Calculated properties

Formula & Symmetry & Theory & Result \\
\hline
LiMg2PS & P3m1 & r²SCAN & cell volume (5 atoms) 99.00 Å³ \\
WVP2Cl2 & P-6m2 & rev-vdW-DF2 & cell volume 100.0 Å³; number of atoms in the cell 6; volume per atom 16.67 Å³ \\
Sn2Si5C & P-42m & PBEsol & cell volume 160.1 Å³; number of formula units Z 1 \\
MgGeO2 & I4mm & r2SCAN+D3(BJ) & cell volume (Z = 2) 115.3 Å³; volume per atom 14.41 Å³ \\